DFT results

r2SCAN+rVV10 gives melt-quenched amorphous HfO2-SiO2-Al2O3 (molar ratio 69.1:26.2:4.7) (remark: a learned potential made the glass) a harmonic c_V at 500 K of 0.400 J/(g K) and a harmonic c_V at 600 K of 0.417 J/(g K). r2SCAN+rVV10 gives melt-quenched amorphous Si0.94B0.06O1.09N0.59 (remark: a learned potential made the glass; the cells have voids) a harmonic c_V at 500 K of 0.976 J/(g K) and a harmonic c_V at 600 K of 1.05 J/(g K). r2SCAN+rVV10 predicts that melt-quenched amorphous Al2O3-P2O5-SiO2 (molar ratio 58.9:28:13.1) (remark: a learned potential made the glass) has a harmonic c_V at 100 K of 0.241 J/(g K), a harmonic c_V at 150 K of 0.402 J/(g K), a harmonic c_V at 200 K of 0.542 J/(g K), a harmonic c_V at 250 K of 0.658 J/(g K), a harmonic c_V at 300 K of 0.753 J/(g K) and a harmonic c_V at 400 K of 0.892 J/(g K). r2SCAN+rVV10 gives melt-quenched amorphous ZrO2-Al2O3-Y2O3 (molar ratio 67.5:19.9:12.6) (remark: a learned potential made the glass) a harmonic c_V at 500 K of 0.608 J/(g K) and a harmonic c_V at 600 K of 0.631 J/(g K).